DFT results

Formula; Symmetry; Case; Functional; Electrical resistivity at 300 K [μΩ-cm]
CsCl-type RuTi; -; -; PBEsol; 5.0
Re3Ta2; R-3m; -; PBEsol; 13.6
Co2CaB2; I4/mmm; -; r²SCAN; 23.5
L1₁-ordered CuPt; -; at 5 GPa; PBEsol; 3.0